Formula, Symmetry, Case, Method, Remark, ε_s, experimental value
tetragonal BaCdSbF, P4/nmm, -, HSEsol, -, 17.6, -
BiInS3, Pnma, -, r2SCAN and r2SCAN+rVV10, -, 28.2, -
Ag2ScBO4, I-4, +3.6% shear strain between [100] and [001], r²SCAN, -, 10.5, -
tetragonal lithium hexafluorostannate (Li2SnF6), P42/mnm, -, r²SCAN, -, 6.3, -
orthorhombic BeCd3Se2Te2, Pmm2, -, GGA-PBEsol, doubtful, 11.7, -
tetragonal K2TlTaSe4, I-42m, -, r²SCAN, -, 12.4, -
Sr3BN3, P4/mmm, -, r²SCAN, -, 19.4, -
monoclinic Sc4Se4TeS, C2/m, -, GGA-PBEsol, doubtful, 25.8, -
ZnS, P3m1, -, r²SCAN, -, 8.5, ZnS (ZnS type): static permittivity = 8.3
Ba2Sc2O5, P4/mmm, -, r²SCAN, -, 26.3, -
rhombohedral Na3MoO3F3, R3, -, r²SCAN, -, 6.0, -
RbHS, I4/m, -, r2SCAN+D3(BJ), -, 7.1, -
triclinic KCa2(HPO4)(H2PO4)3·2H2O, P1, -, r²SCAN, -, 7.0, -
monoclinic ScV3O9, C2/c, -, r²SCAN, -, 10.6, -
monoclinic Ca4FeAl5Si6O24(OH)2, Pm, -, "r2SCAN+U, with HSE06's ε∞", -, 13.3, -
rhombohedral aluminium arsenite (AlAsO3), R-3, -, r2SCAN+D4, -, 7.0, -
tetragonal K4OBrI, I4mm, -, r²SCAN, -, 7.9, -
ZnIn2Te3S, P1, -, r2SCAN and r2SCAN+rVV10, -, 11.3, -
chalcopyrite CdSnP2, I-42d, -, DFT-LDA, -, 15.9, "static permittivity = 11.8 (chalcopyrite, 300 K, unpolarized, infrared)"
monoclinic KRbLi2Cd2O4, Cm, -, r²SCAN, -, 10.1, -
hexagonal LaP3O9·3H2O, P-6, -, r²SCAN, -, 6.5, -
monoclinic Sr2Bi2O5, P21/c, -, r²SCAN, -, 26.3, -
monoclinic K4H2ClBr, P2/m, -, GGA-PBEsol, -, 7.0, -
tetragonal Rb3SiF7, P4/mbm, -, r²SCAN, -, 6.7, -
tetragonal Ba2MnSe2F2, P-4m2, -, r2SCAN and HSE06, -, 10.5, -
BaSr2Pb3S6, C2/m, -, GGA-PBEsol, -, 28.2, -
W3MoSe4S4, P3m1, -, r2SCAN and r2SCAN+rVV10, -, 11.7, -
tetragonal Cu2CaCl4, P-42m, -, r²SCAN, -, 6.5, -
rhombohedral strontium tin oxide (SrSnO3), R-3c, -, GGA-PBEsol, -, 28.4, SrSnO3 (Pnma): static permittivity = 12 (ceramic)
tetragonal KC2S2, I4/mmm, -, r2SCAN+D3(BJ), -, 5.6, -
tetragonal Al2TeO6, P42/mnm, -, r²SCAN, -, 9.7, -
FeC4O4·2H2O, R-3, -, r2SCAN+U+rVV10 and HSE06, -, 4.2, -